Computed values

Compound & Symmetry & Theory & Remark & Result \\
\hline
K$_{7}$O$_{2}$IBr$_{2}$ & I4/mmm & r²SCAN+rVV10 & - & volume of the unit cell (Z = 2) 717.4 Å³ \\
Mn$_{3}$Co$_{4}$Ga & P4/mmm & SOGGA & - & volume of the unit cell 88.49 Å³; number of formula units Z 1; volume per atom 11.06 Å³ \\
PbSi$_{6}$C$_{7}$ & I-4m2 & PBE & - & volume of the unit cell (Z = 2) 321.0 Å³ \\
TaNbN$_{2}$ & P-6m2 & vdW-DF-C09 & - & volume of the unit cell (4 atoms) 42.94 Å³ \\
CsPbInBr$_{5}$Cl & P1 & PBEsol & doubtful & volume of the unit cell (9 atoms) 362.5 Å³; volume per atom 40.27 Å³ \\
CdSnAsSb & R3m & PBEsol & - & volume of the unit cell (hexagonal axes) 371.1 Å³; number of atoms in the cell 12; volume per atom 30.93 Å³ \\
ZrNi$_{2}$As$_{2}$ & P-3m1 & PET-OMat-S (machine-learned potential) & - & volume of the unit cell 81.64 Å³; number of atoms in the cell 5; volume per atom 16.33 Å³ \\
FeIr3 & Pm-3m & LDA & not the ground state; doubtful & volume of the unit cell (Z = 1) 51.55 Å³ \\
Na$_{3}$AlAs$_{2}$ & Ibam & r²SCAN+rVV10 & - & volume of the unit cell (24 atoms) 567.6 Å³ \\
BiOCl & R-3m & r²SCAN+rVV10 & - & volume of the unit cell (hexagonal axes) 381.6 Å³; number of atoms in the cell 18 \\
Fe$_{3}$PtPd$_{2}$ & P4/mmm & PET-OMat-S (machine-learned potential) & - & volume of the unit cell 83.15 Å³; number of atoms in the cell 6; volume per atom 13.86 Å³ \\
CsFeGaF$_{6}$ & P312 & HSE06 & - & volume of the unit cell (Z = 1) 165.1 Å³ \\
CsZnAlF6 & P312 & LDA & - & volume of the unit cell 143.9 Å³; number of atoms in the cell 9 \\
Zr$_{2}$TaMoC$_{4}$ & R3m & r²SCAN & - & volume of the unit cell (hexagonal axes) 283.2 Å³; number of formula units Z 3; volume per atom 11.80 Å³ \\
Ba$_{4}$Tl$_{3}$InP$_{4}$ & Cm & PET-OMat-S (machine-learned potential) & - & volume of the unit cell 794.4 Å³; number of formula units Z 2 \\
KFe$_{2}$N$_{2}$ & I4/mmm & r²SCAN & - & volume of the unit cell (Z = 2) 136.7 Å³; volume per atom 13.67 Å³ \\